DFT results

* Li5Ni9P7 (No. 174): GGA-PBE total magnetic moment 0.00 μB per formula unit
* SnTeY2 (No. 166): r²SCAN total magnetic moment 0.00 μB per formula unit
* Ba3Sn2Zn4 (No. 12): r²SCAN total magnetic moment 0.71 μB per formula unit
* NaO4PRb2 (No. 198): r²SCAN total magnetic moment 0.00 μB per formula unit
* CoCu3 (No. 166): LAK (remark: other calculations of this phase find no net moment) total magnetic moment 1.90 μB per formula unit
* HfN8P2Th2Zn (No. 1): r²SCAN total magnetic moment 0.00 μB per formula unit
* Co3GeO4 (No. 121): GGA-PBEsol (remark: another spin order may be lower) total magnetic moment 7.22 μB per formula unit
* hawleyite (cadmium sulphide): HSE06+D3 total magnetic moment 0.00 μB per formula unit
* B2Co3Ni (No. 42): GGA-PBE (remark: other calculations of this phase find no net moment) total magnetic moment 2.70 μB per formula unit
* BBaRu (No. 129): vdW-DF3-opt2 total magnetic moment 0.49 μB per formula unit
* LiNiP (No. 129): r²SCAN total magnetic moment 0.00 μB per formula unit
* Co3Tc (No. 221): GGA-PBE (remark: another spin order may be lower) total magnetic moment 1.79 μB per formula unit
* potassium bismuth sulfide (No. 91): r2SCAN+rVV10 total magnetic moment 0.00 μB per formula unit
* BNGS (No. 150): HSE06 total magnetic moment 0.00 μB per formula unit
* ZrPtAl (Pnma): r²SCAN total magnetic moment 0.00 μB per formula unit
* Li4V5O10 (P1): r2SCAN+U total magnetic moment 0.00 μB per formula unit